Calculated properties

We ran r2SCAN on Ga₄Cu₃PdCa₂ (#115) and found that its mean Ca Bader volume is 13.8 Å3, its mean Pd Bader volume is 21.8 Å3, its mean Cu Bader volume is 17.8 Å3 and its mean Ga Bader volume is 18.6 Å3. We ran optPBE-vdW on NbLa₃O₇ (#62) (+2.4% biaxial strain in the (100) plane, other dimensions held) (remark: doubtful) and found that its CBM effective mass is 1.52 mₑ.